DFT results

* Ag2PdPt5 (space group Amm2): WC (remark: doubtful: it includes the strain energy of another functional's geometry) energy of mixing from Ag3Pt5 and Pd3Pt5 in the Amm2 structure -8.256 meV/atom